First-principles data

r²SCANh gives pyrite-type SnO2 (No. 205) a conventional cell volume of 131.2 Å³ and a number of atoms in the cell of 12.

PBEsol predicts that C3 In1 Tl3 (No. 187) has a conventional cell volume (7 atoms) of 135.9 Å³.

r2SCAN gives Nb1 S4 Sc1 (No. 13) a conventional cell volume (Z = 2) of 255.5 Å³.

PBEsol predicts that Hf1 Sc1 Ta4 (No. 216) has a conventional cell volume (Z = 4) of 472.2 Å³ and a volume per atom of 19.67 Å³.

r2SCAN gives C2 Ge1 Nb4 Sb1 (No. 187) a conventional cell volume of 121.3 Å³ and a number of formula units Z of 1.

r2SCAN predicts that Heusler Pd2ZrAl has a conventional cell volume of 265.0 Å³ and a number of formula units Z of 4.

PBE gives NiAs-type PtSb a conventional cell volume (4 atoms) of 85.60 Å³.

PBE predicts that Hf1 N4 Sc3 (No. 221) has a conventional cell volume (Z = 1) of 91.75 Å³.

HSEsol gives Ca1 Cl4 I2 (No. 74) a conventional cell volume (28 atoms) of 978.3 Å³.

r²SCAN+rVV10 gives Li6 Pb1 Tl1 (No. 166) a conventional cell volume (hexagonal axes, Z = 3) of 436.8 Å³.

PET-OMat-S (machine-learned potential) gives Al4 As3 Ga1 N1 P1 (No. 8) a conventional cell volume (Z = 2) of 400.1 Å³ and a volume per atom of 20.01 Å³.

r2SCAN predicts that B1 Si3 V5 (No. 193) has a conventional cell volume (18 atoms) of 214.0 Å³.

PET-MAD-S 1.6 (machine-learned potential) gives C3 Hf2 Ti1 (No. 139) a conventional cell volume (12 atoms) of 141.8 Å³.

r²SCAN+D3(BJ) gives F (No. 166) (remark: doubtful: two programs disagree under rVV10) a conventional cell volume (hexagonal axes) of 86.41 Å³ and a number of atoms in the cell of 6.

r²SCAN+U gives Ag2 Au1 Cu9 O6 (No. 164) a conventional cell volume (Z = 1) of 253.4 Å³.

r²SCAN+rVV10 predicts that O12 P2 Pb5 Si1 (No. 11) has a conventional cell volume (Z = 2) of 594.0 Å³.

PET-MAD-S 1.6 (machine-learned potential) predicts that In2Ga2PAs3 (R3m) has a conventional cell volume (hexagonal axes) of 599.0 Å³ and a number of formula units Z of 3.

r2SCAN predicts that As3 In6 P1 Sb2 (No. 156) has a conventional cell volume (12 atoms) of 291.9 Å³.

EAM (force field) gives B2 CoFe a conventional cell volume (2 atoms) of 22.75 Å³.

PET-OMAD-S+D3(BJ) (machine-learned potential) predicts that Al1 Ga1 S1 Se2 Te1 Zn1 (No. 1) has a conventional cell volume of 488.4 Å³, a number of formula units Z of 3 and a volume per atom of 23.26 Å³.

r²SCAN+rVV10 gives Ba2 S1 Te1 (No. 166) a conventional cell volume (hexagonal axes) of 450.6 Å³ and a number of formula units Z of 3.

PBEsol gives Ge1 Si1 V1 (No. 99) a conventional cell volume of 160.6 Å³ and a number of formula units Z of 4.

HSEsol predicts that Ca1 O4 Si1 Zn1 (No. 62) has a conventional cell volume of 336.0 Å³ and a number of atoms in the cell of 28.

PET-MAD-S 1.6 (machine-learned potential) gives SrGaAl2Si (P-3m1) a conventional cell volume (10 atoms) of 232.5 Å³.

SG4 gives Ca2 Pd1 Zn2 (No. 12) a conventional cell volume of 214.5 Å³, a number of atoms in the cell of 10 and a volume per atom of 21.45 Å³.

PET-OMat-S (machine-learned potential) predicts that Ag1 Al7 (No. 12) has a conventional cell volume of 266.6 Å³ and a number of formula units Z of 2.

SCAN gives Er1 O4 V1 (No. 141) a conventional cell volume (Z = 4) of 307.4 Å³ and a volume per atom of 12.81 Å³.

r2SCAN gives In3 N2 Y7 (No. 139) a conventional cell volume of 580.3 Å³, a number of formula units Z of 2 and a volume per atom of 24.18 Å³.

WC predicts that Al1 Cr2 (No. 140) has a conventional cell volume (Z = 4) of 155.3 Å³.

optB88-vdW gives Ge1 O8 Si2 Sn1 (No. 44) a conventional cell volume of 230.9 Å³ and a number of formula units Z of 2.

r2SCAN predicts that Y3Al5 (Pnma) has a conventional cell volume of 706.2 Å³ and a number of atoms in the cell of 32.

r2SCAN predicts that Ag1 Sr1 Y1 (No. 107) has a conventional cell volume of 191.8 Å³ and a number of atoms in the cell of 6.